Calculated properties

| Compound | Space group | Case | lab value | Functional | Remark | Result |
|---|---|---|---|---|---|---|
| Co(VO)2(PO4)2·4H2O | P-1 | - | - | r²SCAN+U and HSE06 | - | wavenumber ν̃ of the most intense IR line 3509 cm⁻¹; intensity of the strongest IR band 7923 km/mol; total integrated IR intensity 25505 km/mol; highest infrared-active longitudinal optical mode frequency 3598 cm⁻¹ |
| Sr4Sb2N | I4/mmm | - | - | r²SCAN+rVV10 | - | absorption cross section per particle volume (C_abs/V) for a small sphere immersed in water, 400 to 700 nm 3.3 μm²/μm³; absorption cross section per particle volume (C_abs/V) for a small sphere immersed in water, 700 to 1350 nm 13 μm²/μm³ |
| Ti2MoAu2 | Cmmm | - | - | r2SCAN | - | unscreened Drude plasma frequency ħω_p 3.82 eV; lowest unscreened intraband plasma energy over electric-field directions 3.35 eV; lowest plasmon energy ħω_pl 11.34 eV; solar energy absorption of an opaque layer 40 %; visible light transmission (VLT) through a 10 nm film 14 %; energy width ΔE of the hyperbolic window 0.00 eV |
| Ag2NiVS4 | P-42m | - | - | r2SCAN | has imaginary modes | most negative vibrational frequency of the lattice -45 cm⁻¹ |
| Ru2SnP | Pmmn | - | - | r2SCAN | - | compression modulus 181 GPa |
| Rh2Zn | I4/mmm | In_{Zn} center, 1 in 9 | - | N12 | doubtful: it includes the strain energy of another functional's geometry | substitutional energy 0.12 eV |
| GdH3 | P63/mmc | - | - | r2SCAN | - | 11 component of the elastic stiffness tensor in Voigt notation 195 GPa; 12 component of the elastic stiffness tensor in Voigt notation 59.1 GPa; 13 component of the elastic stiffness tensor in Voigt notation 19.9 GPa; 33 component of the elastic stiffness tensor in Voigt notation 173 GPa; 44 component of the elastic stiffness tensor in Voigt notation 37.1 GPa |
| NaHCl2 | Pnnm | - | - | LDA | - | computed electronic band gap 5.19 eV |
| 1T-SnS2 | - | Er on Sn's site | - | r²SCAN+rVV10 with HSE06 band edges | - | unpaired electron count excluding 4f shells at charge +1 0.00; unpaired electron count excluding 4f shells at charge 0 1; unpaired electron count excluding 4f shells at charge -1 0.00 |
| Eu(BF4)Cl | Pmn21 | - | - | r2SCAN | - | magnetisation μ0M 0.81 T |
| KGaH2 | Cmcm | - | - | r²SCAN shifted to the HSE06 gap | - | computed absorption onset energy minus bandgap 0.01 eV; energy at which direct absorption first reaches 10 per micrometre 2.03 eV; theoretical maximum power conversion efficiency of a 0.5 μm thick solar cell from direct absorption 26.7 % |
| Li3CuHf2Se6 | C2/m | - | - | r2SCAN | - | density of states effective mass for electrons 0.97 mₑ; effective density of states for electrons at room temperature 2.4e+19 per cm³; energy offset of the second conduction band from the first 0.46 eV; hole mass 0.62 mₑ; hole density-of-states effective mass 0.60 mₑ; NV (300 K) 1.2e+19 per cm³ |
| beta-cadmium metaphosphate | - | - | - | r²SCAN shifted to the HSE06 gap | - | RI at 589 nm (along a) 1.63; index of refraction for b-polarized light (589 nm) 1.63; refractive index nc at 589 nm 1.65 |
| InAl3As4 | P-43m | - | - | r2SCAN | - | modulus of rigidity 40.0 GPa; Young's modulus 101 GPa; Poisson's coefficient ν 0.26; crystallographic density Dx 4.26 g/cm³; hydrostatic bulk modulus 71.0 GPa; elastic anisotropy (universal index) 0.51 |
| α-ThSi2-type LaSi2 | I41/amd | - | resistivity 236 μΩ cm (tetragonal) | phonons alone in r²SCAN, at 300 K | - | electron λ_mfp (300 K, r2SCAN, any SOC correction applied) 7.1 nm; resistivity due to electron-phonon scattering at room temperature 22.61 μΩ cm |
| Bi3Sb2 | Cm | - | - | HSE06 | - | computed fundamental gap including spin–orbit effects 0.00 eV |